Calculated properties

| Formula | Space group | Case | Method | Remark | Result |
|---|---|---|---|---|---|
| Pt₂Te₃ (0001)/BaCl₂ (001) stack | - | - | r2SCAN+rVV10 with HSE06 band edges | this method failed a lab check: a barrier's change between two metals on one substrate | E_c − E_F at the interface 3.53 eV; E_F − E_v at the interface 2.72 eV |
| lead aluminate | Ama2, no. 40 | - | SevenNet-l3i5 (machine-learned potential) | - | Voigt–Reuss–Hill shear modulus 36.09 GPa; polycrystalline Young's modulus (Hill) 91.33 GPa; VRH Poisson's ratio 0.265; longitudinal wave velocity of the polycrystalline aggregate 4.642 km/s; aggregate shear-wave velocity V_S 2.624 km/s; Debye temperature (elastic) 354.6 K |
| magnesium hexafluorotitanate | Fm-3m, no. 225 | - | PET-MAD-S 1.6+D3(BJ) (machine-learned potential) | - | lowest q = 0 optical phonon frequency ν_opt (minus sign if imaginary) -36.50 cm^-1 |
| Ta₃CrAl₂C₂ | P3m1, no. 156 | - | HSE06 hybrid DFT | - | density of electronic states g(E) within roughly 0.2 eV on either side of the Fermi level 0.276 states/eV per atom |
| RbLuCuSe₃ | Cmcm, no. 63 | - | r2SCAN+rVV10 | - | magnitude of C_Q(Lu) 498 MHz; position of the highest-frequency peak in the lutetium NQR spectrum 106 MHz; Cu-site V_zz -2.91 ×10²¹ V/m²; η_Q(Cu) 0.11; magnitude of C_Q(Cu) 15.5 MHz; position of the highest-frequency peak in the copper NQR spectrum 7.77 MHz |
| BaZrGeO5 | C2/c | - | r2SCAN shifted to the HSE06 gap | - | RI (long-wavelength limit) 1.86; optical dielectric constant 3.47; refractive index at a wavelength of 589 nm 1.89; static electronic birefringence 0.072; Δn at 589 nm 0.079; Abbe number V_d 43 |
| 6R-tantalum disulfide | - | substitutional nitrogen on the sulfur site (site 1 of 4), 1 out of 16 | vdW-DF2 | doubtful: the cells may differ in a second way, such as a distortion that only some of them made, so their differences needn't come from the stated change | density of electronic states g(E) within roughly 0.4 eV on either side of the Fermi level 0.494 states/eV per atom |
| Au₂Zn₈Sn | C2/m, no. 12 | - | r2SCAN meta-GGA | - | Au-5d N(E_F) per eV per Au atom 0.066; Zn-3d N(E_F) per eV per Zn atom 0.007; Sn-5s N(E_F) per eV per Sn atom 0.033; Sn-5p N(E_F) per eV per Sn atom 0.56 |